Computed values

crystal; symmetry; system; measured; functional; result
MgTi2O4; Cmcm; -3% biaxial strain in the (001) plane; -; DFT (PBEsol); "average DOS within approximately ±0.4 eV of the Fermi level 0.372 states/eV per atom; total energy per atom referenced to zero strain 24.06 meV atom⁻¹; average in-plane stress (tensile positive) -13.47 GPa"
TiMo2Se6; P3m1; -; -; r²SCAN+rVV10+SOC; average DOS within approximately ±0.4 eV of the Fermi level 0.189 states/eV per atom
HfWTiN3; P-3m1; -; -; r2SCAN meta-GGA; average DOS within approximately ±0.4 eV of the Fermi level 0.443 states/eV per atom
Co9AuSn2; P-3m1; -; -; HSE12s; "average DOS within approximately ±0.4 eV of the Fermi level 0.347 states/eV per atom; spin polarization near the Fermi level -39.03 %; largest local spin magnetic moment μ_spin 2.160 μB"
IrAg2Zn5; C2/m; neutral Zn on the Ag site, 32-atom cell; -; HSEsol; average DOS within approximately ±0.4 eV of the Fermi level 0.232 states/eV per atom
L12 CrPt3; Pm-3m; -; ordered moment = 2.22 μB (for Cr, 300 K, ordered alloy); WC; "average DOS within approximately ±0.4 eV of the Fermi level 1.086 states/eV per atom; spin polarization near the Fermi level 59.01 %; largest local spin magnetic moment μ_spin 2.510 μB"
Fe2S3; P-31c; -; -; DFT-LDA; "average DOS within approximately ±0.4 eV of the Fermi level 1.073 states/eV per atom; largest local spin magnetic moment μ_spin 0.002 μB"
Ca8As5Se; I-4; Bi substituting for As (site 1 of 2), 1 in 10; -; DFT (PBEsol); average DOS within approximately ±0.4 eV of the Fermi level 0.413 states/eV per atom
RhAg2Zn3; P4/mmm; -; -; DFT (PBEsol); "average DOS within approximately ±0.4 eV of the Fermi level 0.263 states/eV per atom; Hill shear modulus 46.56 GPa; isotropic Young's modulus in the Voigt–Reuss–Hill (VRH) scheme 124.8 GPa; elastic constant C11 178.5 GPa; elastic constant C12 108.1 GPa; elastic constant C13 115.7 GPa"
NbIr; Pmma; Cu substituting for Nb (site 2 of 2), 1 in 12; -; HSE06 hybrid DFT; average DOS within approximately ±0.4 eV of the Fermi level 0.559 states/eV per atom
Cu3InO6; C2/m; Ni on the Cu site (4-fold site), 1 in 9; -; r2SCAN meta-GGA; "average DOS within approximately ±0.4 eV of the Fermi level 0.262 states/eV per atom; spin polarization near the Fermi level 6.82 %; total magnetic moment per cell 10.78 μB; largest local spin magnetic moment μ_spin 0.914 μB"
CoPt3; Pm-3m; spins up-up-down-down; CoPt3 (Cu3Au type, Pm-3m): ordered moment = 1.64 μB (for Co, atomically ordered); DFT (PBEsol); "average DOS within approximately ±0.4 eV of the Fermi level 1.494 states/eV per atom; largest local spin magnetic moment μ_spin 1.964 μB; relative energy vs. the run started with all spins parallel 56.81 meV per Co atom"